Calculated properties

[r²SCAN] K5N16Nb8Rb3 (Pc): unit cell volume = 1183 Å³, number of atoms in the cell = 64
[vdW-DF2] IrOSr6 (P-31m): unit cell volume (Z = 1) = 316.6 Å³, volume per atom = 39.57 Å³